Within DFT-r2SCAN, MgPtZn4 (P6/mmm) is found to have an interband part of Im ε(ω) at a photon energy of 0.5 eV of 46, an interband part of Im ε(ω) at a photon energy of 0.75 eV of 47, an interband part of Im ε(ω) at a photon energy of 1 eV of 33, an interband part of Im ε(ω) at a photon energy of 1.25 eV of 31, an interband part of Im ε(ω) at a photon energy of 1.5 eV of 26 and an interband part of Im ε(ω) at a photon energy of 2 eV of 21.

tetragonal FeNi<sub>2</sub>InN (No. 123) was studied in DFT-r2SCAN, where its interband part of Im ε(ω) at a photon energy of 3 eV equals 14 and its interband part of Im ε(ω) at a photon energy of 5 eV equals 13.

Within DFT-r2SCAN, tetragonal Mg<sub>4</sub>Ag<sub>4</sub>Zn<sub>3</sub> (No. 139) is found to have an interband part of Im ε(ω) at a photon energy of 3 eV of 8.4 and an interband part of Im ε(ω) at a photon energy of 5 eV of 2.2.

Within DFT-r2SCAN, monoclinic Ac<sub>4</sub>Rh<sub>3</sub> (No. 12) is found to have an interband part of Im ε(ω) at a photon energy of 0.5 eV of 27, an interband part of Im ε(ω) at a photon energy of 0.75 eV of 20, an interband part of Im ε(ω) at a photon energy of 1 eV of 20, an interband part of Im ε(ω) at a photon energy of 1.25 eV of 22, an interband part of Im ε(ω) at a photon energy of 1.5 eV of 21 and an interband part of Im ε(ω) at a photon energy of 2 eV of 19.

Within DFT-r2SCAN, orthorhombic LaNiNb<sub>2</sub>N<sub>4</sub> (No. 63) is found to have an interband part of Im ε(ω) at a photon energy of 0.5 eV of 0.68, an interband part of Im ε(ω) at a photon energy of 0.75 eV of 4.2, an interband part of Im ε(ω) at a photon energy of 1 eV of 9.3, an interband part of Im ε(ω) at a photon energy of 1.25 eV of 14, an interband part of Im ε(ω) at a photon energy of 1.5 eV of 25 and an interband part of Im ε(ω) at a photon energy of 2 eV of 19.

Zr2BiSb (P63/mmc) was studied in r²SCAN+rVV10, where its interband part of Im ε(ω) at a photon energy of 0.5 eV equals 45, its interband part of Im ε(ω) at a photon energy of 0.75 eV equals 37, its interband part of Im ε(ω) at a photon energy of 1 eV equals 31, its interband part of Im ε(ω) at a photon energy of 1.25 eV equals 25, its interband part of Im ε(ω) at a photon energy of 1.5 eV equals 25 and its interband part of Im ε(ω) at a photon energy of 2 eV equals 15.

hexagonal Mg<sub>3</sub>RuPd<sub>2</sub>Ga<sub>3</sub> (No. 189) was studied in DFT-r2SCAN, where its interband part of Im ε(ω) at a photon energy of 3 eV equals 12 and its interband part of Im ε(ω) at a photon energy of 5 eV equals 6.5.

Sc4Ni3Cu (P4/mmm) was studied in DFT-r2SCAN, where its interband part of Im ε(ω) at a photon energy of 3 eV equals 10 and its interband part of Im ε(ω) at a photon energy of 5 eV equals 9.0.